Sc9HfZr2 (Immm); HSE; cell volume 585.3 Å³; number of formula units Z 2
AlB2-type YB2; GGA-PBEsol; volume of the conventional unit cell (3 atoms) 35.49 Å³
trigonal Zr3NbAl2C2 (zirconium niobium aluminum carbide) (P-3m1, #164); SevenNet-l3i5 (machine-learned potential); conventional cell volume (16 atoms) 270.6 Å³
trigonal HgZnSe2 (mercury zinc selenide) (P-3m1, #164); r2SCAN+D3(BJ); unit cell volume 205.6 Å³; number of atoms in the cell 8; volume per atom 25.70 Å³
trigonal Tl2BaTe2 (thallium barium telluride) (P-3m1, #164); r2SCAN+rVV10; unit-cell volume 200.5 Å³; number of atoms in the cell 5; volume per atom 40.10 Å³
BiGaO3 (Cm); vdW-DF3-opt2; cell volume 131.4 Å³; number of formula units Z 2
cubic ThPb3 intermetallic (Pm-3m, #221); SevenNet-0 (machine-learned potential); volume of the unit cell 119.6 Å³; number of formula units Z 1
Li3Sb (Fm-3m); LDA; unit-cell volume (16 atoms) 262.1 Å³; volume per atom 16.38 Å³
YCoIrGe2 (I-4m2); PET-OMat-S (machine-learned potential); cell volume V (Z = 2) 169.8 Å³
hexagonal SnAg4In3 intermetallic (P-6m2, #187); GGA-PBEsol; cell volume V (8 atoms) 165.9 Å³
orthorhombic Na2AgP (sodium silver phosphide) (Cmcm, #63); r²SCAN; conventional cell volume (Z = 4) 344.2 Å³; volume per atom 21.51 Å³
YZnInSe3 (Pnma); r2SCAN+rVV10; unit cell volume 628.1 Å³; number of atoms in the cell 24
AuNiP (P4/nmm); LDA; cell volume V (Z = 2) 81.49 Å³; volume per atom 13.58 Å³
rhombohedral GaS (gallium sulfide) (R3m, #160); PBE+D3(BJ); volume of the unit cell (hexagonal axes, Z = 6) 256.7 Å³; volume per atom 21.39 Å³
monoclinic In4CuO7 (indium copper oxide) (C2/m, #12); GGA-PBEsol; unit-cell volume 327.1 Å³; number of formula units Z 2; volume per atom 13.63 Å³
trigonal ZrNb2WS8 (zirconium niobium tungsten sulfide) (P3m1, #156); r2SCAN+D3(BJ); unit cell volume (Z = 1) 237.8 Å³
orthorhombic RbDyMgSe3 (rubidium dysprosium magnesium selenide) (Cmcm, #63); r²SCAN; unit-cell volume (Z = 4) 721.9 Å³
AlBN2 (Pmm2); vdW-DF; unit-cell volume (16 atoms) 198.4 Å³
chalcopyrite ZnGeP2 (I-42d, #122); HSE; unit cell volume (Z = 4) 321.4 Å³
trigonal Hg2STe (P3m1, #156); CHGNet 0.3.0 (machine-learned potential) (remark: doubtful: it relaxed to a cell whose proportions differ from the given one's by over 8%); volume of the unit cell 248.8 Å³; number of formula units Z 2
tetragonal PdCu3 intermetallic (I4/mmm, #139); r2SCAN+SOC; cell volume 99.13 Å³; number of atoms in the cell 8
tetragonal In3As2Sb (I-4m2, #119); PBE+D3; volume of the conventional unit cell 375.9 Å³; number of atoms in the cell 12
orthorhombic ScMg2Sn3 intermetallic (Cmmm, #65); r²SCAN; conventional cell volume 274.7 Å³; number of atoms in the cell 12
orthorhombic NaBiS2 (sodium bismuth sulfide) (Fdd2, #43); LDA (remark: doubtful); volume of the conventional unit cell 722.3 Å³; number of atoms in the cell 32; volume per atom 22.57 Å³